DFT results

We ran DFT-r2SCAN on CuPt-ordered Ga2AsP (space group R3m) and found that its electronic permittivity is 10.3, its ionic permittivity is 2.02, its refractive index is 3.21, its birefringence is 0.003, its reflectance below the gap is 0.276 and its electronic polarisability is 15.5 Å³ per formula unit. We ran DFT-HSE06 on Cs2BeF4 (space group Pnma, #62) and found that its electronic permittivity is 2.14, its refractive index is 1.46, its birefringence is 0.001, its reflectance below the gap is 0.035 and its electronic polarisability is 8.76 Å³ per formula unit.